First-principles data

Compound, Space group, Functional, "KR (300 K, MLIP) [GPa]"
CeCr2B6, Immm, "a learned potential, Reuss's bound at 300 K, on a structure that the potential relaxed and DFT didn't", 221.4
Cu2HfSi2, No. 139, "PET-OMAD, Reuss's bound at 300 K, on a structure that the potential relaxed and DFT didn't", 155.4